Calculated properties

Hf3Zr3PdSb2 (P-62m, no. 189), biaxially strained by +4.5% in the (0001) plane
functional: DFT (r2SCAN)
N(E) within ~0.2 eV of EF: 0.507 states/eV per atom
ΔE vs. the undeformed cell: 59.58 meV atom⁻¹
average of the two in-plane principal stresses (tension taken as positive): 9.450 GPa

MoIr2 (P6/mmm, no. 191)
functional: hybrid DFT (HSE06)
N(E) within ~0.2 eV of EF: 0.631 states/eV per atom
mean magnitude of the group velocity on the Fermi surface: 6.953 10⁵ m/s

La4CuZn (P4/mmm, no. 123), (110)-oriented surface, 10.5 Å thick
functional: HSE12
N(E) within ~0.2 eV of EF: 0.759 states/eV per atom

HfIrCuAl (F-43m, no. 216)
functional: DFT (PBEsol)
N(E) within ~0.2 eV of EF: 0.598 states/eV per atom
mean magnitude of the group velocity on the Fermi surface: 4.151 10⁵ m/s
GH: 40.88 GPa
aggregate Young's modulus Y (VRH): 114.3 GPa
stiffness matrix element C11: 216.8 GPa
stiffness matrix element C12: 172.8 GPa

TiTa2Mo5 (I4/mmm)
functional: hybrid DFT (HSE06)
remark: doubtful: the average over energy may be far from the value at the Fermi level itself, and can even change the other way
N(E) within ~0.2 eV of EF: 0.714 states/eV per atom

SrRu2GeAs (I4mm, no. 107), (001)-plane biaxial strain: +3%, cell clamped out of plane
functional: DFT-LDA
N(E) within ~0.2 eV of EF: 0.471 states/eV per atom
ΔE vs. the undeformed cell: 29.30 meV atom⁻¹
average of the two in-plane principal stresses (tension taken as positive): 8.207 GPa

YAu (Cmcm, no. 63), (100)-oriented surface, 7.4 Å thick
functional: DFT (r2SCAN)
N(E) within ~0.2 eV of EF: 0.939 states/eV per atom

HfCr3C2N2 (C2/m)
functional: MS-PBEl
N(E) within ~0.2 eV of EF: 0.373 states/eV per atom

CaAgIn5 (P4/mmm)
functional: DFT-LDA
N(E) within ~0.2 eV of EF: 0.392 states/eV per atom

Ag2AuIn (P4/mmm), on the lattice of Pd2AuIn
functional: r2SCAN+SOC
N(E) within ~0.2 eV of EF: 0.255 states/eV per atom

Ba2UCuS6 (Fm-3m, no. 225)
functional: AM05
N(E) within ~0.2 eV of EF: 0.787 states/eV per atom

rock-salt ScS (Fm-3m), +2.4% uniaxial strain along [110]
functional: HSEsol
N(E) within ~0.2 eV of EF: 0.400 states/eV per atom
mean magnitude of the group velocity on the Fermi surface: 9.285 10⁵ m/s
ΔE vs. the undeformed cell: 3.942 meV atom⁻¹
σ_uniaxial (tensile > 0): 2.815 GPa

Au2In2Sb (P-3m1, no. 164), biaxially strained by +2% in the (0001) plane
functional: vdW-DF3-opt1
N(E) within ~0.2 eV of EF: 0.427 states/eV per atom

AgCu2AlS4 (I-42m, no. 121)
functional: r2SCAN+D3(BJ)
N(E) within ~0.2 eV of EF: 0.758 states/eV per atom

TaRu4Au (F-43m)
functional: DFT-LDA
N(E) within ~0.2 eV of EF: 1.340 states/eV per atom

HfTiCN (Pmn21, no. 31)
functional: DFT-LDA
N(E) within ~0.2 eV of EF: 0.299 states/eV per atom

CdPbS2 (P4/mmm, no. 123)
functional: vdW-DF-cx
N(E) within ~0.2 eV of EF: 0.150 states/eV per atom

HfZr4 (Immm, no. 71), biaxially strained by +1% in the (010) plane
functional: DFT (PBEsol)
N(E) within ~0.2 eV of EF: 0.912 states/eV per atom
ΔE vs. the undeformed cell: 2.769 meV atom⁻¹
average of the two in-plane principal stresses (tension taken as positive): 1.942 GPa

Sc4CoCu2Ga (R-3m, no. 166), biaxially strained by +1.2% in the (10-10) plane
functional: SG4
N(E) within ~0.2 eV of EF: 0.643 states/eV per atom

CaLaPd2As2 (P-3m1, no. 164), uniaxial [11-20] strain of +3.6%, laterally clamped
functional: DFT (PBEsol)
N(E) within ~0.2 eV of EF: 0.399 states/eV per atom
ΔE vs. the undeformed cell: 14.00 meV atom⁻¹
σ_uniaxial (tensile > 0): 5.743 GPa

Pd2Au2Ag3 (C2/m), (100) surface, 8.8 Å film
functional: r2SCAN+SOC
N(E) within ~0.2 eV of EF: 0.266 states/eV per atom

V2NiSi2 (Immm, no. 71), with the lattice vectors of Nb2NiSi2
functional: DFT (r2SCAN)
N(E) within ~0.2 eV of EF: 0.522 states/eV per atom

NbW (Amm2, no. 38), (110)-oriented surface, 8.3 Å thick
functional: rev-vdW-DF2
N(E) within ~0.2 eV of EF: 0.893 states/eV per atom

Cu6MgAl (P-6m2, no. 187)
functional: DFT (r2SCAN)
remark: doubtful
N(E) within ~0.2 eV of EF: 0.316 states/eV per atom